First-principles data

| Crystal | Symmetry | Functional | Wavelength of the dip in reflectivity [nm] | Reflectance R(λ_dip) [%] |
|---|---|---|---|---|
| Ag2Au3Zn6 | Cmmm | DFT (r2SCAN) | 470 | 67 |
| Ga4Ge3MgSr2 | P-4m2 | DFT (r2SCAN) | 400 | 56 |
| CuOSeSr | P6_3mc | DFT (r2SCAN) | 520 | 5 |
| Mg2N4NbTa | P2/m | DFT (r2SCAN) | 580 | 8 |
| B2Cr2Ir | Immm | DFT (r2SCAN) | 670 | 52 |
| PScSe | P4/nmm | DFT (r2SCAN) | 560 | 38 |
| Y6NiZn5 | Cmmm | DFT (r2SCAN) | 390 | 43 |
| ZrCoNi4 | F-43m | DFT (r2SCAN) | 410 | 46 |
| SrGa2Sb2 | R-3m | r²SCAN+rVV10 | 400 | 45 |